When Sc6NiSn2 [P-62m] is calculated with DFT (r2SCAN), the calculated band gap is 0.00 eV.
When Ca$_7$SnN$_6$ [Ibam, No. 72] is calculated with TASK, the calculated band gap is 2.54 eV.
When Pt$_6$Cu$_5$Sn [Immm, No. 71] is calculated with DFT (r2SCAN), the calculated band gap is 0.00 eV.
We ran hybrid DFT (HSE06) on KRhSe2 [R-3m] and found that its calculated band gap is 1.82 eV.
When Al3BC3 [P63/mmc] is calculated with hybrid DFT (HSE06), the calculated band gap is 2.62 eV.
When Ba$_2$RuO$_5$ [P4/mmm, No. 123] is calculated with hybrid DFT (HSE06), the calculated band gap is 1.01 eV.
When MgMnSn$_4$ [I4/mcm, No. 140] is calculated with DFT (r2SCAN), the calculated band gap is 0.00 eV.
When La$_4$PdS$_7$ [C2/m, No. 12] is calculated with DFT (r2SCAN), the calculated band gap is 0.00 eV.
We ran DFT (r2SCAN) on Cs2Al2ZrMo6O24 [P-1] and found that its calculated band gap is 3.99 eV.
When ZnAl2SnN4 [I-42m] is calculated with DD-RSH-CAM, the calculated band gap is 3.43 eV.
We ran DFT (r2SCAN) on In3TiSn2N2 [P3m1] and found that its calculated band gap is 0.00 eV.
When ZnSnSbP [Cc] is calculated with hybrid DFT (HSE06), the calculated band gap is 0.93 eV.
We ran hybrid DFT (HSE06) on GeVO$_2$ [C2/m, No. 12] and found that its calculated band gap is 0.00 eV.
We ran hybrid DFT (HSE06) on YCuSi [P6$_3$/mmc, No. 194] and found that its calculated band gap is 0.00 eV.
When Tl$_2$MnUCl$_8$ [P2/m, No. 10] is calculated with hybrid DFT (HSE06), the calculated band gap is 2.62 eV.
When a (11$\bar{2}$0)-oriented surface of discandium carbide (Sc$_2$C) [P$\bar{3}$m1, No. 164] (film thickness 9.9 Å) is calculated with DFT (r2SCAN), the calculated band gap is 0.00 eV.
When Ba2ZnTeF4 [Pm] is calculated with hybrid DFT (HSE06), the calculated band gap is 2.69 eV.
We ran DFT (r2SCAN) on ZnGa2SnN4 [I-42m] and found that its calculated band gap is 1.08 eV.
We ran hybrid DFT (HSE06) on Cd4TeSeS2 [I-4] and found that its calculated band gap is 1.68 eV.
We ran hybrid DFT (HSE06) on silver tetracyanoaurate(III) (AgAu(CN)$_4$) [P2/c, No. 13] and found that its calculated band gap is 4.07 eV.
When MgCd$_5$Si$_6$P$_{12}$ [P1, No. 1] is calculated with HSEsol, the calculated band gap is 2.30 eV.
When K2FeGeTe4 [I-42m] (-1% uniaxial strain along [001]) is calculated with hybrid DFT (HSE06) (remark: doubtful: the cell isn't fully relaxed), the calculated band gap is 0.85 eV.
When Nb$_3$Mn$_3$C [I4$_1$md, No. 109] is calculated with DFT (r2SCAN), the calculated band gap is 0.00 eV.
When C$_8$H$_{18}$N$_2$O$_4$ [C2/m, No. 12] is calculated with r²SCAN+D3(BJ), the calculated band gap is 5.46 eV.